Formula  Symmetry  Theory  Remark  Magnetic moment per formula unit [μB]
Cs9K3Mn2W4O24  P1  r2SCAN+U  the magnetic order is undecided  2.00
tetragonal MnSi2  #123  r2SCAN+SOC  other calculations of this phase find no net moment  0.75
hexagonal MgBa3Se2S3  #193  r2SCAN+rVV10  -  0.00
monoclinic Al24Ga7InN32  #8  r2SCANh  -  0.00
Fe4PtNi2  R-3m  PBE  another spin order may be lower  12.97
tetragonal MnCaC  #129  r2SCAN+rVV10  -  0.00
corundum-type Co2O3  -  r2SCAN+U  -  0.00
tetragonal CoIrZrMg  #129  r2SCAN  another spin order may be lower  0.55
tetragonal VHoO4  #141  r2SCAN+rVV10  4f moments left out  0.00
cubic Pt3Pu  #221  LDA (VWN)  doubtful  4.37
beta-MnNaO2  -  r2SCAN+U  -  0.00
tetragonal AlVZr2  #123  r2SCAN  -  1.89
LaCuS2  Pa-3  r2SCAN  -  0.00
cubic Al2C  #225  r2SCAN  -  0.00
rhombohedral Co3PO7  #160  r2SCAN  -  0.00
tetragonal PdAg2Br6  #87  HSEsol  -  0.00